DFT results

## PbHg6Cd11Se6S12 (P1)
r²SCAN+rVV10 results
magnetic moment: 0.00 μB/formula unit

## ScNb3C4 (C2/m)
r²SCAN results
magnetic moment: 0.00 μB/formula unit

## WIr4Tl (I4/mmm)
r²SCAN results
magnetic moment: 0.00 μB/formula unit

## YBiHfO5 (P4mm)
r²SCAN+rVV10 results
magnetic moment: 0.00 μB/formula unit

## Ca2MnS3 (C2/m)
vdW-DF results
magnetic moment: 0.00 μB/formula unit

## MnNiP (Pnma)
DFT-LDA results
remark: other calculations of this phase find no net moment
magnetic moment: 1.87 μB/formula unit

## Ca2MnO4 (dicalcium manganate) (Cmce)
r²SCAN+rVV10 results
magnetic moment: 0.00 μB/formula unit

## Si2(CN2)N2 (Aea2)
r²SCAN results
magnetic moment: 0.00 μB/formula unit